Calculations on SnUTe (P4/nmm, No. 129) with r2SCAN+rVV10 yield a formation enthalpy of -0.7 eV per atom.
With r²SCAN, we obtain for Sn₂CoLa (Pnma, No. 62) a formation enthalpy of -0.5 eV per atom.